With r²SCAN+rVV10, we obtain for I4/mmm Mn2Au(001) on R-3m NaTlO2(10-14) (remark: this method failed a lab check: work of separation) a separation work of 3.03 J/m2.
Calculations on R-3 ZnTiO3(10-14) on P2/c ZnWO4(110) with r²SCAN+rVV10 yield a separation work of 1.40 J/m2, a shortest film–substrate distance of 2.10 Å and an interfacial dipole shift of -0.348 eV.
Calculations on P213 PdGa(110) on I-42d AgInSe2(110) with r²SCAN+rVV10 (remark: this method failed a lab check: work of separation) yield a separation work of 1.27 J/m2.
With r²SCAN+rVV10, we obtain for NaBr(100) with an InGaP₂(100) [zincblende (110)] overlayer a separation work of 0.238 J/m2, a shortest film–substrate distance of 3.01 Å and an interfacial dipole shift of 0.493 eV.